Computed values

At the r²SCAN level, Ta$_2$HfN$_3$ [P3$_1$12, trigonal] shows a unit cell volume (18 atoms) of 197.3 Å³.
At the r²SCAN level, PbMgF$_6$ [R$\bar{3}$, rhombohedral] shows a unit cell volume (hexagonal axes, 24 atoms) of 329.6 Å³.
According to r²SCAN, RhCa$_2$Sr [Pnma, orthorhombic] has a unit cell volume (16 atoms) of 505.3 Å³ and a volume per atom of 31.58 Å³.
At the GGA-PBEsol level, Al$_4$AsPSb$_2$ [P2/m, monoclinic] shows a unit cell volume of 159.3 Å³ and a number of formula units Z of 1.
At the PET-MAD-S 1.6 (machine-learned potential) level, Sn$_2$C$_{11}$Si [R3m, rhombohedral] shows a unit cell volume (hexagonal axes, 42 atoms) of 377.7 Å³ and a volume per atom of 8.992 Å³.
According to r2SCAN+rVV10, Ti$_5$Cu$_{13}$Se$_{16}$ [I$\bar{4}$2m, tetragonal] has a unit cell volume of 1417 Å³ and a number of atoms in the cell of 68.
According to r2SCAN+rVV10, ordered RbHg$_{0.5}$Cd$_{0.5}$Sb [P$\bar{6}$m2, hexagonal] has a unit cell volume of 217.3 Å³ and a number of atoms in the cell of 6.
At the LDA level, AlGaAsSb [I2$_1$2$_1$2$_1$, orthorhombic] shows a unit cell volume of 400.7 Å³, a number of formula units Z of 4 and a volume per atom of 25.04 Å³.
According to LDA, MgSi$_2$ [P4$_2$/mnm, tetragonal] has a unit cell volume of 136.2 Å³ and a number of atoms in the cell of 6.
According to OFR2, marcasite ruthenium diphosphide has a unit cell volume of 87.00 Å³ and a number of atoms in the cell of 6.
According to GGA-PBE, PtZrSi [Pnma, orthorhombic] has a unit cell volume of 198.6 Å³ and a number of atoms in the cell of 12.
According to HSE, B2 AlPd has a unit cell volume (Z = 1) of 28.41 Å³.
According to GGA-PBE, Sc2HfSiO7 [Cm] has a unit cell volume of 293.9 Å³, a number of formula units Z of 2 and a volume per atom of 13.36 Å³.
According to OFR2, MgH4O2Cl2 [C2/m] has a unit cell volume of 216.5 Å³ and a number of formula units Z of 2.
According to LDA, Au$_3$AgGe [C2/c, monoclinic] has a unit cell volume (Z = 4) of 336.4 Å³.
According to PW91, CsKY2Cd2N4 [I-42m] has a unit cell volume (20 atoms) of 481.5 Å³.